Calculated properties

* rhombohedral silver fulminate (AgCNO): r2SCAN minimum carbon–nitrogen bond distance d_min 1.18 Å, minimum oxygen–nitrogen bond distance d_min 1.23 Å, minimum silver–carbon bond distance d_min 2.14 Å
* PdRuMoO6 [P-1]: r2SCAN (remark: the magnetic order is undecided) magnetic moment 0.11 μB/atom
* Ba6PdPt [P-31c]: r2SCAN volume per atom 50.1 Å³/atom
* Hf5Si3 [P63/mcm], at 600 K: r2SCAN median group velocity of heat-carrying phonons along the direction of lowest thermal conductivity 1.9 km/s, median τph (heat carriers, lowest-κ direction) 29 ps
* Rb2Ca2NpO6 [#12]: r2SCAN+U unsigned quadrupole coupling constant (QCC) of Ca 3.34 MHz, position of the highest-frequency peak in the calcium NQR spectrum 0.714 MHz
* TiSi2(010) (Cmcm)/MnBi(10-10): r2SCAN+rVV10 work per unit area to separate the interface into two free surfaces 1.70 J/m2, shortest film–substrate distance 2.53 Å, work function difference (TiSi2 minus MnBi) -0.76 eV
* Ta2NbIr [#225]: r2SCAN minimum tantalum–iridium bond distance d_min 2.79 Å, minimum tantalum–niobium bond distance d_min 2.79 Å
* CaPt2In3 [#224]: r2SCAN average Bader charge of Ca 1.36 e, average Bader charge of Pt -1.45 e, average Bader charge of In 0.51 e